We ran r²SCAN on NbCoB4 [P6/mmm] and found that its formation energy is -0.4 eV per atom.
We ran r²SCAN on CaMoN<sub>3</sub> [C2/m] and found that its nearest neighbours (N–N) is 1.37 Å, its nearest neighbours (Mo–N) is 1.76 Å and its nearest neighbours (Ca–N) is 2.42 Å.
When Ti<sub>2</sub>Rh<sub>4</sub>Ni<sub>2</sub>B [I4/mmm] (uniaxial strain ∥ [110]: +2%) is calculated with PBEsol, the volume is 13 Å³ per atom.
When Sr<sub>3</sub>Co<sub>3</sub>N<sub>5</sub> [P-1] is calculated with r²SCAN, the elastic constant (C45) is 0.5 GPa, the elastic constant (C46) is -11.6 GPa and the elastic constant (C56) is -6.9 GPa.
When CuMn<sub>7</sub>(PO<sub>4</sub>)<sub>12</sub> [P1] is calculated with r²SCAN+U, the states at the Fermi level is 0.29 per eV per atom.
When AgPaCl<sub>6</sub> [C2/m] is calculated with r²SCAN+rVV10, the calculated band gap is 1.6 eV.
We ran r²SCAN+DMFT at 600 K with a fixed double counting on Pd3Te [I-4] and found that its magnetic ions' share of the states at the poorer edge of the gap by DMFT, taken as 0 if there is no gap or a wide band sets it is 0.00 %.
We ran r²SCAN+rVV10 shifted to the HSE06 gap on RbCu<sub>2</sub>ZrCl<sub>8</sub> [P-1] and found that its refractive index at long wavelengths is 2.09, its electronic permittivity is 4.36, its refractive index at 589 nm is 1.80, its birefringence at long wavelengths is 0.474, its birefringence at 589 nm is 0.218 and its onset of direct absorption at 1 per μm is 1.06 eV.
When an oxygen-site vacancy (VO) in Ca<sub>9</sub>CdO<sub>10</sub> [C2/m] (crystallographic position 8j, x/a = 0.25, y/b = 0.1, z/c = 0.25) is calculated with DD-RSH-CAM (remark: further charges may be stable), the transition level above valence band (+2/+1) is 3.15 eV, the transition level below conduction band (+2/+1) is 3.36 eV, the transition level above valence band (+1/0) is 3.96 eV and the transition level below conduction band (+1/0) is 2.54 eV.
We ran r²SCAN+rVV10 on Rb<sub>2</sub>CaCl<sub>3</sub>F [Immm] and found that its field gradient Vzz (Rb) is 1.61 ×10²¹ V/m², its field gradient's asymmetry (Rb) is 0.78, its quadrupole coupling size (Rb) is 5.21 MHz, its highest NQR line (Rb) is 2.86 MHz, its field gradient Vzz (Ca) is -5.15 ×10²¹ V/m² and its field gradient's asymmetry (Ca) is 0.08.
We ran r²SCAN+rVV10 on Y<sub>5</sub>Bi<sub>4</sub>Te [I4/m] and found that its band centre from the Fermi level (filled shells, Te 5s) is -12.63 eV, its electrons per atom (filled shells, Te 5p) is 4.6 and its band centre from the Fermi level (filled shells, Te 5p) is -4.31 eV.
We ran r²SCAN on Mg<sub>6</sub>GaAl<sub>2</sub> [C2/c] and found that its mean Bader charge (Mg) is 1.07 e, its mean Bader charge (Ga) is -3.00 e and its mean Bader charge (Al) is -1.70 e.